Computed values

formula & space group & method & result \\
\hline
CeAgMnF6 & P-31c & r2SCAN+U & per-atom electron population of the occupied Ag(4d) states 10; DOS-weighted average of E − E_VBM over occupied Ag 4d states -2.24 eV; per-atom electron population of the occupied Ce(5d) states 0.9; DOS-weighted average of E − E_VBM over occupied Ce 5d states -6.09 eV; per-atom electron population of the occupied Ce(4f) states 1.2; DOS-weighted average of E − E_VBM over occupied Ce 4f states -0.38 eV \\
IrMgY & P-62m, no. 189 & r2SCAN meta-GGA & per-atom electron population of the occupied Y(4d) states 2.1; Y 4d-band center vs. E_F (occupied states) -2.62 eV; per-atom electron population of the occupied Ir(5d) states 8.5; Ir 5d-band center vs. E_F (occupied states) -2.43 eV \\